Calculated properties

According to r²SCAN+rVV10, BiSbS3 (space group Pnma) has a unit cell volume of 495.8 Å³ and a number of formula units Z of 4.

According to r²SCAN, Au7Cu (space group Fmmm) has a unit cell volume (32 atoms) of 540.3 Å³.

According to GFN1-xTB (tight binding), α-gallium(III) oxide has a unit cell volume (hexagonal axes) of 312.6 Å³ and a number of formula units Z of 6.

According to PBEsol, La2OsPd (space group Amm2) (remark: doubtful: it relaxed to a cell whose proportions differ from the given one's by over 8%) has a unit cell volume of 187.1 Å³ and a number of atoms in the cell of 8.

According to PBE, CaReH9 (space group P6_3/mmc) has a unit cell volume of 183.9 Å³ and a number of atoms in the cell of 22.

At the r²SCAN level, boron carbide (B13C2) shows a unit cell volume (hexagonal axes) of 333.8 Å³, a number of formula units Z of 3 and a volume per atom of 7.418 Å³.

At the PBEsol level, CoPd2Ge7Sb (space group P1) shows a unit cell volume (11 atoms) of 197.0 Å³ and a volume per atom of 17.91 Å³.

According to r²SCAN, Sc3Hf2N4 (space group C2/m) has a unit cell volume of 230.7 Å³, a number of atoms in the cell of 18 and a volume per atom of 12.81 Å³.

At the r²SCAN level, Pt2ZnGa2 (space group P-3m1) shows a unit cell volume (5 atoms) of 80.75 Å³.

At the r²SCAN+U, at 300 K with vibrations level, magnesium ferrite (space group Imma) shows a unit cell volume of 297.4 Å³ and a number of atoms in the cell of 28.

According to revTPSS, PdPtSi (space group F-43m) has a unit cell volume of 181.7 Å³, a number of formula units Z of 4 and a volume per atom of 15.15 Å³.

According to PET-OMAD-S (machine-learned potential), Mg3Hg2Se5 (space group R3m) has a unit cell volume (hexagonal axes) of 815.6 Å³ and a number of formula units Z of 3.